- chalcopyrite ZnSnP₂ (I4̄2d), v_Sn center: r2SCAN with HSE06 band edges (remark: further charges may be stable) number of unpaired electrons (q = +2) 0.00, number of unpaired electrons (q = +1) 1, number of unpaired electrons (q = 0) 0.00
- MgP2O6 (C2/c), Cu on Mg's site, site 4c at 0.25 0.25 0: r2SCAN with HSE06 band edges number of unpaired electrons (q = +1) 2, number of unpaired electrons (q = 0) 1, number of unpaired electrons (q = -1) 0.00
- tetragonal Mg₂TiO₄, v_O center, site 8d at 0.03 0.26 0.75: r2SCAN with HSE06 band edges (remark: further charges may be stable) number of unpaired electrons (q = +2) 0.00, number of unpaired electrons (q = +1) 1, number of unpaired electrons (q = 0) 0.00
- wurtzite-derived Mg₂SbN₃, Li_Mg center: r2SCAN with HSE06 band edges (remark: further charges may be stable) number of unpaired electrons (q = +1) 0.00, number of unpaired electrons (q = 0) 1, number of unpaired electrons (q = -1) 0.00
- beta-TeO₂ (Pbca), Sb_Te center: r2SCAN+rVV10 with HSE06 band edges number of unpaired electrons (q = +1) 0.00, number of unpaired electrons (q = 0) 1, number of unpaired electrons (q = -1) 0.00
- Ba₂SrSeO₆ (Fm3̄m), K_Ba center: r2SCAN with HSE06 band edges (remark: further charges may be stable) number of unpaired electrons (q = 0) 1, number of unpaired electrons (q = -1) 0.00
- Na₃AsS₃ (P2₁3), Naᵢ center: r2SCAN with HSE06 band edges (remark: further charges may be stable) number of unpaired electrons (q = +1) 0.00, number of unpaired electrons (q = 0) 1
- CuBO2 (I-42d), Be on B's site: r2SCAN with HSE06 band edges (remark: further charges may be stable; Its formation energy is below zero at every Fermi level, so either the crystal takes up this defect in bulk, or a competing phase that would limit it isn't listed) number of unpaired electrons (q = 0) 1, number of unpaired electrons (q = -1) 0.00
- Sb₄Se₃S₃ (Pmc2₁), Ni_Sb center, site 2b at 0.5 0.42 0.94: r2SCAN+rVV10 with HSE06 band edges number of unpaired electrons (q = +1) 0.00, number of unpaired electrons (q = -1) 0.00, number of unpaired electrons (q = -2) 1, number of unpaired electrons (q = -3) 0.00
- tetragonal scheelite BiVO4 (I41/a), Cr on V's site: r2SCAN with HSE06 band edges (remark: further charges may be stable) number of unpaired electrons (q = +1) 0.00, number of unpaired electrons (q = -1) 2
- BaTe₂ (I4/mcm), Se_Te center: r2SCAN+rVV10 with HSE06 band edges number of unpaired electrons (q = 0) 0.00, number of unpaired electrons (q = -1) 1
- AgCdInS₃ (Cm), v_In center: r2SCAN+rVV10 with HSE06 band edges (remark: further charges may be stable) number of unpaired electrons (q = +1) 0.00, number of unpaired electrons (q = -1) 0.00, number of unpaired electrons (q = -2) 1
- La₃AgO₆ (P2/m), La_Ag center: r2SCAN with HSE06 band edges number of unpaired electrons (q = +3) 1, number of unpaired electrons (q = +2) 0.00, number of unpaired electrons (q = 0) 0.00
- Nb₂SiTe₄ (P2₁/c), v_Si center: r2SCAN+rVV10 with HSE06 band edges (remark: further charges may be stable) number of unpaired electrons (q = -1) 1, number of unpaired electrons (q = -2) 0.00
- sulvanite-type Cu₃VSe₄, As_Se center: r2SCAN with HSE06 band edges (remark: further charges may be stable) number of unpaired electrons (q = 0) 1, number of unpaired electrons (q = -1) 0.00
- ZrO2 (Pca21), Co on Zr's site: r2SCAN with HSE06 band edges number of unpaired electrons (q = +2) 1, number of unpaired electrons (q = +1) 2, number of unpaired electrons (q = 0) 1, number of unpaired electrons (q = -1) 4, number of unpaired electrons (q = -2) 3